Within PET-OMat-S (machine-learned potential), Zr2CoAs2 (P6_3/mmc) is found to have a conventional cell volume (Z = 2) of 175.8 Å³ and a volume per atom of 17.58 Å³.

cubic Si3N4 was studied in vdW-DF2, where its conventional cell volume (Z = 8) equals 499.2 Å³ and its volume per atom equals 8.914 Å³.

Within DFT (r2SCAN), Ni3GeSe4 (Pmm2) is found to have a conventional cell volume of 158.3 Å³ and a number of atoms in the cell of 8.

Within DFT (PBEsol), BaZn2Al5 (Immm) is found to have a conventional cell volume of 313.0 Å³, a number of atoms in the cell of 16 and a volume per atom of 19.56 Å³.

In2BN3 (P6_3mc) was studied in DFT (PBE), where its conventional cell volume equals 152.4 Å³ and its number of atoms in the cell equals 12.

Within r²SCAN+D4, Si3(NH3)NH4Br7 (P1) is found to have a conventional cell volume (19 atoms) of 431.1 Å³.

Th2Mn2Ge2C (C2/m) was studied in DFT (r2SCAN), where its conventional cell volume equals 265.4 Å³ and its number of atoms in the cell equals 14.

Within DFT (PBE), RbBiSe2 (R-3m) is found to have a conventional cell volume (hexagonal axes) of 397.2 Å³ and a number of formula units Z of 3.

ScFeGa (Amm2) was studied in DFT (r2SCAN), where its conventional cell volume (24 atoms) equals 379.9 Å³.

Within DFT (PBEsol), Zn2CdHgS3Se (Amm2) is found to have a conventional cell volume (16 atoms) of 363.7 Å³.

Within MACE-MPA-0 (machine-learned potential), HfTiO4 (P2_1/m) is found to have a conventional cell volume (12 atoms) of 132.7 Å³.

Within DFT (r2SCAN), LaSn3Si3 (P-3) is found to have a conventional cell volume (70 atoms) of 1713 Å³.